Calculated properties

PtPdRu2Ni2Si3 [Amm2] / MACE-MPA-0 (machine-learned potential) / cell volume 232.3 Å³ / number of atoms in the cell 18
Ta3Fe2IrC [Fd-3m] / PBE / unit cell volume (Z = 16) 1514 Å³
Ba2Mg4Cd13 [R3m] / r2SCAN / conventional cell volume (hexagonal axes, Z = 3) 1379 Å³
Ag2CuAsS4 [Pmn21] / r2SCAN / unit-cell volume (16 atoms) 334.2 Å³
MgTaSbO6 [Pmn2_1] / r2SCAN+rVV10 / conventional cell volume 403.9 Å³ / number of formula units Z 4 / volume per atom 11.22 Å³
Ta [I4/mmm] / EAM (force field) / cell volume (2 atoms) 34.82 Å³
RbPbSbBr6 [P312] / LDA (remark: doubtful: it relaxed to a cell whose proportions differ from the given one's by over 8%) / volume of the conventional unit cell 328.0 Å³ / number of atoms in the cell 9 / volume per atom 36.44 Å³
Cu2Al3 [P-3m1] / LDA / unit cell volume 69.97 Å³ / number of atoms in the cell 5 / volume per atom 13.99 Å³